First-principles data

Rb2MnOsH6 (space group #164) | r2SCAN with spin-orbit coupling, self-consistent | self-consistent r2SCAN magnetocrystalline anisotropy constant K -2.70 MJ/m³ | MAE per magnetic atom (r2SCAN, self-consistent) -2.672 meV
NbCoP (space group #62) | r2SCAN with spin-orbit coupling, self-consistent | self-consistent r2SCAN magnetocrystalline anisotropy constant K 0.50 MJ/m³ | MAE per magnetic atom (r2SCAN, self-consistent) 0.118 meV